At the r2SCAN level, the calcium scandium selenide CaSc6Se8 [Fm-3m] shows a volume-normalized absorption cross section of a small nanosphere in water (400–700 nm) of 6.4 μm²/μm³ and a volume-normalized absorption cross section of a small nanosphere in water (700–1350 nm) of 26 μm²/μm³.